Crystal	Symmetry	Method	Result
NH4Na2I3	Imm2	r²SCAN+rVV10	cell volume 455.6 Å³; number of formula units Z 2
CaPt2GeSi	P4/nmm	PBEsol	unit cell volume (10 atoms) 178.2 Å³
ordered In0.5Ga0.5As0.5Sb0.5	R3m	PBE+D3(BJ)	cell volume V (hexagonal axes, 12 atoms) 349.8 Å³
HgC12F23	P-1	rev-vdW-DF2	unit cell volume 978.5 Å³; number of atoms in the cell 72
In2Al2NP3	Amm2	HSE06	unit cell volume (Z = 2) 318.9 Å³; volume per atom 19.93 Å³
LiHfS2	R3m	r²SCAN+rVV10	cell volume V (hexagonal axes, Z = 3) 211.6 Å³
PbCdSSe	R3m	PBEsol	unit-cell volume (hexagonal axes) 332.7 Å³; number of formula units Z 3
Nb5As6	P6_3/mcm	r2SCAN	conventional cell volume (Z = 2) 415.1 Å³; volume per atom 18.87 Å³
MnFePd3Ni3	Pmmm	PET-OMat-S (machine-learned potential)	cell volume (8 atoms) 104.9 Å³
C6Al2Cl10N2S4	P-1	r²SCAN+D3(BJ)	volume of the conventional unit cell (24 atoms) 524.3 Å³
Sr2Pt2Al	Fdd2	r2SCAN	conventional cell volume 963.6 Å³; number of atoms in the cell 40; volume per atom 24.09 Å³
VMoCo8	P4/m	PBEsol	unit-cell volume 108.4 Å³; number of formula units Z 1
Co4Ni2Zn2C	P4/mmm	SevenNet-0 (machine-learned potential)	cell volume V 99.95 Å³; number of formula units Z 1
Hf4C2AsSe	P-6m2	PBEsol	unit cell volume (Z = 1) 123.5 Å³; volume per atom 15.44 Å³
YTaO4	I4_1/amd	PBEsol	cell volume V (24 atoms) 347.1 Å³
CsK2Ag3Sb2	R-3m	r2SCAN	unit cell volume (hexagonal axes, 24 atoms) 787.4 Å³